Computed values

Zr5NiSb3 (space group P63/mcm) was studied in r2SCAN meta-GGA, where its density of states at the Fermi energy including spin-orbit interaction equals 0.68 per eV per atom.

TiMo3 (space group Fm-3m) was studied in rev-vdW-DF2, where its min. optical phonon freq. at Γ (imag. as negative) equals 203.4 1/cm.

Within GGA-PBEsol, half-Heusler TiNiGe (space group F-43m) is found to have a formation enthalpy of -0.74 eV/atom.

Within r2SCAN+rVV10, α-ZrMo2O8 is found to have a mass density of 4.05 g cm⁻³, an energy above the convex hull of competing phases of 29 meV per atom and an E_coh per atom of 6.24 eV/atom. In experiments on ZrMo2O8 (monoclinic, C2/c), the density is 4.771 g/cm³ (powder, X-ray density, X-ray diffraction).

Within r2SCAN meta-GGA, LaCuNb2O7Cl (space group Pbam) is found to have a density-of-states mass of conduction electrons of 2.6 m₀, a conduction-band effective DOS at 300 K of 1e+20 cm⁻³, an energy separation to the next conduction band of the same spin of 0.14 eV, an effective mass of holes of 6.7 m₀, a hole density-of-states effective mass of 5.7 m₀ and an effective density of states in the valence band at 300 K of 3.4e+20 cm⁻³.

Within r2SCAN meta-GGA, Heusler Au2ZrIn is found to have a magnetization M of 0.00 μ_B/atom.

Within r2SCAN meta-GGA, the Sr 3d core level of beta-Sr2SiO4 (space group P21/c) (reference: strontium, in space group 225) is found to have an EB referred to the valence-band maximum (VBM) of 131.43 eV, a core-level shift of -2.77 eV, a core-level binding energy shift due to initial-state effects of -4.76 eV and a final-state relaxation component of ΔBE of 1.98 eV.

Within HSE06 hybrid DFT, a random alloy of Zn0.75Mg0.25GeP2 (space group I-42d) is found to have a calculated band-gap energy (incl. SOC) of 1.96 eV, a calculated minimum direct band gap of 2.07 eV and a calculated band-gap bowing of -0.03 eV.

Within r2SCAN meta-GGA, La2Pd4InSb3 (space group P-4m2) is found to have a nearest-neighbour bond length d(Pd–Sb) of 2.60 Å, a nearest-neighbour bond length d(Pd–In) of 2.70 Å and a nearest-neighbour bond length d(La–Sb) of 3.42 Å.

Within a learned potential, on a structure that the potential relaxed and DFT didn't, Ca3V5O13 (space group Pm) is found to have a MLIP-relaxed volume (no DFT relaxation) of 11.87 Å3/atom, a MLFF formation energy E_form of the MLFF-optimised structure without DFT re-optimisation of -2.746 eV/atom and a ML-potential decomposition energy (negative if stable, structure relaxed by the potential and not by DFT) of 130 meV per atom.

V3MoO6 (space group R3) was studied in r2SCAN+U, where its average volume per atom equals 10.6 Å3/atom.

MgY2Sc (space group P4mm) was studied in optB88-vdW, where its mean density of states in a window of roughly ±0.4 eV centred on EF equals 1.466 states/eV per atom.